behierite (TaBO₄) | r2SCAN (remark: with a line 67% as strong at 569 cm⁻¹) | wavenumber of the most intense Raman band in the region above 50 cm⁻¹ 982 cm-1